First-principles data

r2SCAN+rVV10 gives BeAlAsTe [Pmn21] a volume of the conventional unit cell (8 atoms) of 180.9 Å³.

vdW-DF-cx predicts that RhTeI [P-3m1] has a volume of the conventional unit cell (Z = 2) of 156.5 Å³ and a volume per atom of 26.08 Å³.